When RbLiCu2Cl4 (space group I222) is calculated with r2SCAN+rVV10, the hole mass (along b) is 1.1 m_e, the hole mass (along c) is 1.5 m_e and the hole mass (along a) is 1.9 m_e.
We ran r2SCAN+rVV10 on UAs2O6 (space group C2/m) and found that its hole mass (at 2° from [10−1]) is 1.0 m_e, its hole mass (along b) is 1.3 m_e and its hole mass (at 21° from the normal to the ab plane) is 3.5 m_e.
When Sr2Ag2NpS5 (space group C2/m) is calculated with r2SCAN, the hole mass (along b) is 0.66 m_e and the hole mass (at 10° from the normal to the ab plane) is 3.1 m_e.
When MgGe2O5 (space group C2/c) is calculated with r2SCAN, the hole mass (at 18° from the normal to the ab plane) is 1.5 m_e, the hole mass (along b) is 6.6 m_e and the hole mass (at 18° from a) is 6.6 m_e.
We ran r2SCAN+rVV10 on CaLa2Te4 (space group P2/m) and found that its hole mass (at 10° from the normal to the bc plane) is 0.54 m_e, its hole mass (at 10° from c) is 1.8 m_e and its hole mass (along b) is 2.4 m_e.
When Tl2LaCeS4 (space group P2/m) is calculated with r2SCAN+rVV10, the hole mass (along b) is 24 m_e.
When AgCu2VSe4 (space group P-42m) is calculated with r2SCAN, the hole mass (in the ab plane) is 1.0 m_e and the hole mass (along c) is 0.50 m_e.
We ran r2SCAN on Ba2TmCu3O6 (space group P4/mmm) and found that its hole mass (in the ab plane) is 2.1 m_e.
When LiMg2InTe4 (space group I-42m) is calculated with r2SCAN+rVV10, the hole mass (in the ab plane) is 0.86 m_e and the hole mass (along c) is 0.83 m_e.
When Ag2GeS3 (space group Imm2) is calculated with r2SCAN, the hole mass (along a) is 0.44 m_e, the hole mass (along c) is 2.4 m_e and the hole mass (along b) is 3.4 m_e.
When CrSbF10 (space group P21/c) is calculated with r2SCAN+U+rVV10, the hole mass (at 20° from [101]) is 24 m_e and the hole mass (along b) is 31 m_e.
We ran r2SCAN on Sr11(CN2)2N6 (space group P42/mnm) and found that its hole mass (along c) is 1.1 m_e.
When C12H9CdCl2N3 (space group P-1) is calculated with r2SCAN+rVV10, the hole mass (at 15° from a) is 2.5 m_e and the hole mass (at 6° from [111]) is 11 m_e.
We ran r2SCAN+rVV10 on CsNaPbCl6 (space group P312) and found that its hole mass (in the ab plane) is 33 m_e and its hole mass (along c) is 24 m_e.
We ran r2SCAN on Cs3Ca2PuO6 (space group C2/m) and found that its hole mass (at 11° from the normal to the ab plane) is 5.3 m_e, its hole mass (at 11° from a) is 7.7 m_e and its hole mass (along b) is 23 m_e.
When Tl2RaBr8 (space group C2/m) is calculated with r2SCAN+rVV10, the hole mass (along b) is 0.59 m_e, the hole mass (at 13° from c) is 5.0 m_e and the hole mass (at 13° from the normal to the bc plane) is 9.5 m_e.